First-principles data

orthorhombic Ge1 Ni9 Sr2 (space group Cmmm) by r2SCAN → volume per atom 14.3 Å3/atom
triclinic As3 O9 Ru1 (space group P-1) by r2SCAN → volume per atom 15.8 Å3/atom
monoclinic Ag1 Ni3 Sn3 (space group Cm) by PET-OMat-S (machine-learned potential) → volume per atom 17.6 Å3/atom
monoclinic Ag1 Cu1 S4 Sr2 (space group C2/m) by r2SCAN0+SOC → volume per atom 23.9 Å3/atom
GdZnAsO (space group P4/nmm) by r2SCAN → volume per atom 17.6 Å3/atom
monoclinic Al1 Cs3 O7 Ti2 (space group C2/c) by r2SCAN → volume per atom 20.6 Å3/atom
CTe2 (space group P42/mnm), at 8 GPa by MACE-MPA-0+D3(BJ) (machine-learned potential) → volume per atom 20.3 Å3/atom
Al4S4TeSe (space group Cm) by r2SCAN+D3(BJ) → volume per atom 22.6 Å3/atom